Calculated properties

According to r2SCAN+rVV10, (OF₂)(PF₅)(F₂) (P1, #1) has a total magnetic moment of 0.00 μB per formula unit.

According to PBEsol, Er2Ni2Sn (Immm) (remark: not the ground state) has a net magnetic moment of 5.20 μB per formula unit.

At the r2SCAN level, CsTlWO4 (C2/c) shows a magnetic moment of 0.00 μB/formula unit.

According to rev-vdW-DF2, NaGeP (P63mc) has a total magnetization per formula unit of 0.00 Bohr magnetons.

At the r2SCAN level, NaAl₃ (P6₃/mmc, #194) shows a total magnetic moment per formula unit of 0.00 μB.

According to HSE06, Cs₂AgFeCl₆ (Fm3̄m, #225) (remark: not the ground state) has a total spin moment of 5.0 μB per formula unit.

According to r2SCAN+U, Ni₃TeO₆ (R3, #146) has a total magnetization per formula unit of 0.00 Bohr magnetons.

At the r2SCANh level, Ca8MnGe7O24 (P-1) (remark: the magnetic order is undecided) shows a M_tot of 3.00 μB per formula unit.

At the PBEsol+SOC level, CoNi₂Fe₃ (C2/m, #12) (remark: another spin order may be lower) shows a net moment of 10.20 μB/formula unit.

According to r2SCAN+rVV10, Rb₂LiScCl₆ (Fm3̄m, #225) has a total spin moment of 0.00 μB per formula unit.

According to r2SCAN+rVV10, CrSiS₃ (P1̄, #2) has a net magnetic moment of 0.00 μB per formula unit.

At the HISS level, MnRu₄Pb₃ (I4/mmm, #139) shows a net moment per formula unit of 0.00 μB.

According to PBE+U, Li₃BiFe₂O₆ (C2/m, #12) has a net moment of 0.00 μB/formula unit.

At the HSE06 level, CdZnGe₂O₆ (C2/c, #15) shows a magnetic moment per formula unit of 0.00 μB.

According to HSE06+D3, Ti₆BS₁₃Cl (R3, #146) has a net magnetic moment of 0.00 μB per formula unit.

According to PBE, GeNb₃S₆ (P6₃/mcm, #193) has a total spin moment per formula unit of 0.00 μB.